crystal  space group  system  functional  remark  frequency of the lowest Γ-point optical mode (negative values denote imaginary frequencies) [cm^-1]
In2Ga3As2Sb3  R3m  -0.5% (10-10) biaxial strain  PET-OMAD-S (machine-learned potential)  -  27.33
CuSiO3 (copper metasilicate)  Pmma  uniaxial strain ∥ [010]: +3%  rVV10  not the ground state  44.93